At the MACE-MPA-0 (machine-learned potential) level, Cr1 Ir5 (space group No. 38) shows a cell volume (12 atoms) of 168.4 Å³ and a volume per atom of 14.03 Å³.